Computed values

| crystal | symmetry | method | result |
|---|---|---|---|
| Mn2Pd9Bi | P4/mmm | r²SCAN | number of 3d electrons per manganese atom in filled states 5.4; barycentre of the filled part of the Mn 3d band referenced to the Fermi energy -2.93 eV; number of 4d electrons per palladium atom in filled states 9.4; barycentre of the filled part of the Pd 4d band referenced to the Fermi energy -2.67 eV; number of 6s electrons per bismuth atom in filled states 1.7; barycentre of the filled part of the Bi 6s band referenced to the Fermi energy -11.22 eV |
| Sn3S4 | C2/m | r2SCAN+rVV10 | number of 5s electrons per tin atom in filled states 1.6; occupied Sn 5s band center relative to the valence band maximum -6.27 eV; number of 5p electrons per tin atom in filled states 1.8; number of 3p electrons per sulfur atom in filled states 4.6; occupied S 3p band center relative to the valence band maximum -2.95 eV |
| ZnGa5Al | P4/mmm | r²SCAN | number of 3d electrons per zinc atom in filled states 9.9; barycentre of the filled part of the Zn 3d band referenced to the Fermi energy -7.83 eV; number of 4s electrons per gallium atom in filled states 1.2; barycentre of the filled part of the Ga 4s band referenced to the Fermi energy -5.67 eV; number of 4p electrons per gallium atom in filled states 2.1; barycentre of the filled part of the Ga 4p band referenced to the Fermi energy -4.21 eV |
| cubic double perovskite Sr2InSbO6 | - | r²SCAN | number of 5s electrons per indium atom in filled states 0.4; occupied In 5s band center relative to the valence band maximum -5.84 eV; number of 5p electrons per indium atom in filled states 0.7; occupied In 5p band center relative to the valence band maximum -3.56 eV; number of 5s electrons per antimony atom in filled states 0.6; occupied Sb 5s band center relative to the valence band maximum -7.76 eV |
| C17H14O6S | P-1 | r2SCAN+rVV10 | number of 3p electrons per sulfur atom in filled states 1.5; occupied S 3p band center relative to the valence band maximum -7.40 eV |
| Tl2Mn2SbSe6 | C2/m | r2SCAN+rVV10 | number of 6s electrons per thallium atom in filled states 1.8; barycentre of the filled part of the Tl 6s band referenced to the Fermi energy -5.04 eV; number of 6p electrons per thallium atom in filled states 1.1; number of 3d electrons per manganese atom in filled states 5.3; barycentre of the filled part of the Mn 3d band referenced to the Fermi energy -3.42 eV; number of 5s electrons per antimony atom in filled states 1.8 |
| Hf4GaC2Te | P-6m2 | r²SCAN | number of 5d electrons per hafnium atom in filled states 3.0; number of 4s electrons per gallium atom in filled states 1.2; barycentre of the filled part of the Ga 4s band referenced to the Fermi energy -5.95 eV; number of 4p electrons per gallium atom in filled states 2.2; barycentre of the filled part of the Ga 4p band referenced to the Fermi energy -2.09 eV; number of 2p electrons per carbon atom in filled states 3.3 |
| Rb2HgZnF6 | Fm-3m | r²SCAN | number of 4p electrons per rubidium atom in filled states 6.0; occupied Rb 4p band center relative to the valence band maximum -8.46 eV; number of 5d electrons per mercury atom in filled states 9.9; occupied Hg 5d band center relative to the valence band maximum -4.37 eV; number of 3d electrons per zinc atom in filled states 9.9; occupied Zn 3d band center relative to the valence band maximum -3.45 eV |